First-principles data

monoclinic PdPt5 [C2/m]
functional: PBEsol+DMFT
electronic heat capacity coefficient: 26.214 mJ/(mol K²)

YCu2O4 [I41/a], +3% biaxial strain in the (001) plane, other dimensions held
functional: PBEsol+DMFT
electronic heat capacity coefficient: 16.849 mJ/(mol K²)

Mg2Sc3TiC2Sn2 [Fmmm]
functional: PBEsol+DMFT
electronic heat capacity coefficient: 9.20 mJ/(mol K²)

tetragonal Sc4NiIr3 [I4/mmm]
functional: PBEsol+DMFT
electronic heat capacity coefficient: 9.584 mJ/(mol K²)

trigonal LaHfPd2Ga2 [P-3m1]
functional: PBEsol+DMFT
electronic heat capacity coefficient: 13.980 mJ/(mol K²)

Co2NiAl [Fm-3m], -0.8% uniaxial strain along [111]
functional: PBEsol+DMFT
electronic heat capacity coefficient: 50.80 mJ/(mol K²)

tetragonal HfIrNi2Ge2 [P4mm]
functional: PBEsol+DMFT
electronic heat capacity coefficient: 12.432 mJ/(mol K²)

tetragonal Co5CuAl4 [P4/mmm]
functional: PBEsol+DMFT
electronic heat capacity coefficient: 19.62 mJ/(mol K²)

orthorhombic MoRuAu [Fmm2]
functional: PBEsol+DMFT
electronic heat capacity coefficient: 8.889 mJ/(mol K²)

rhombohedral LaCuO3, +2.4% uniaxial strain along [0001], other dimensions held
functional: PBEsol+DMFT
electronic heat capacity coefficient: 3.595 mJ/(mol K²)

tetragonal NiGaAs [P4/nmm]
functional: PBEsol+DMFT
electronic heat capacity coefficient: 3.300 mJ/(mol K²)

RhGaO4 [I41md], (110) surface, 11.2 Å film
functional: PBEsol+DMFT
electronic heat capacity coefficient: 10.026 mJ/(mol K²)